Computed values

We ran HSE on CsRbAgBi (P21/m) and found that its bulk modulus B is 14 GPa. We ran r²SCAN on monoclinic Cu₄Pt₂Pd₃ (C2/m) and found that its CIELAB lightness L* is 84, its color coordinate a* is 1, its b* is 4 and its C* is 4.